With DD-RSH-CAM, we obtain for scheelite-type SrWO$_4$ (-3% uniaxial strain along [110]) a calculated smallest direct gap of 7.715 eV.